Calculations on monoclinic AsGaIn3N3 (Cm, #8) with PBEsol yield a conventional cell volume (Z = 2) of 272.9 Å³. Calculations on trigonal Cd3HgMg2S3Te3 (P31m, #157) with r2SCAN+SOC yield a conventional cell volume (12 atoms) of 352.7 Å³. Calculations on tetragonal HgPbSSe (P4/mmm, #123) with PET-OMat-S (machine-learned potential) yield a conventional cell volume (Z = 1) of 103.7 Å³ and a volume per atom of 25.94 Å³. With r²SCAN, we obtain for La3Cu4 (Cmcm) a conventional cell volume (Z = 4) of 614.6 Å³.